Calculated properties

Formula, Symmetry, Theory, net spin moment [μ_B/atom]
ZnCd2TeO6, R3, r2SCAN+rVV10, 0.00